NiPt2Cu [Pmmm] by DFT-PBEsol => cell volume V 52.25 Å³, number of formula units Z 1
NaLaSn2O6 [#123] by MACE-MPA-0 (machine-learned potential) => cell volume 135.9 Å³, number of formula units Z 1
CaMgAgAuCd [C2221] by r²SCAN+SOC => cell volume V 453.2 Å³, number of atoms in the cell 20
AgSnGaF6 [P3] by rVV10 => unit cell volume (Z = 1) 124.2 Å³